{"compound": "Al₇Zn", "space_group": "Fm3̄m", "method": "DFT-r2SCAN", "Im ε_inter at ħω = 0.5 eV": 148, "Im ε_inter at ħω = 0.75 eV": 93, "Im ε_inter at ħω = 1 eV": 50, "Im ε_inter at ħω = 1.25 eV": 25, "Im ε_inter at ħω = 1.5 eV": 19, "Im ε_inter at ħω = 2 eV": 39}
{"compound": "LaAl2C2", "space_group": "P-3m1", "method": "DFT-r2SCAN", "Im ε_inter at ħω = 3 eV": 7.0, "Im ε_inter at ħω = 5 eV": 12}
{"compound": "ZnBaGe", "space_group": "P6₃/mmc", "method": "DFT-r2SCAN", "Im ε_inter at ħω = 0.5 eV": 12, "Im ε_inter at ħω = 0.75 eV": 8.9, "Im ε_inter at ħω = 1 eV": 6.2, "Im ε_inter at ħω = 1.25 eV": 17, "Im ε_inter at ħω = 1.5 eV": 22, "Im ε_inter at ħω = 2 eV": 14}
{"compound": "Mn5Si", "space_group": "Cmmm", "method": "DFT-r2SCAN", "Im ε_inter at ħω = 3 eV": 15, "Im ε_inter at ħω = 5 eV": 9.4}
{"compound": "La12Ru6Bi", "space_group": "Im-3", "method": "DFT-r2SCAN", "Im ε_inter at ħω = 0.5 eV": 35, "Im ε_inter at ħω = 0.75 eV": 36, "Im ε_inter at ħω = 1 eV": 38, "Im ε_inter at ħω = 1.25 eV": 38, "Im ε_inter at ħω = 1.5 eV": 29, "Im ε_inter at ħω = 2 eV": 21}
{"compound": "In₂Pt₄YLa", "space_group": "P6̄m2", "method": "DFT-r2SCAN", "Im ε_inter at ħω = 0.5 eV": 90, "Im ε_inter at ħω = 0.75 eV": 49, "Im ε_inter at ħω = 1 eV": 31, "Im ε_inter at ħω = 1.25 eV": 24, "Im ε_inter at ħω = 1.5 eV": 17, "Im ε_inter at ħω = 2 eV": 10}
{"compound": "Pt3GeSi2", "space_group": "P21/m", "method": "DFT-r2SCAN", "Im ε_inter at ħω = 3 eV": 16, "Im ε_inter at ħω = 5 eV": 10}
{"compound": "Cr₃V₃B₄", "space_group": "Amm2", "method": "DFT-r2SCAN", "Im ε_inter at ħω = 3 eV": 21, "Im ε_inter at ħω = 5 eV": 14}